DFT results

- MgZn2Se3 (I-4m2): TPSS hole mass (harmonic mean over directions) 0.338 m_e
- Sc2GaN3 (I4/mmm), [001] axis strained uniaxially by -4.5%: DFT-PBE hole mass (harmonic mean over directions) 0.369 m_e
- YScGa2N4 (P4mm): DFT-PBEsol (remark: doubtful) hole mass (harmonic mean over directions) 0.389 m_e
- 2H-stannic sulfide: PBE+D3 hole mass (harmonic mean over directions) 1.342 m_e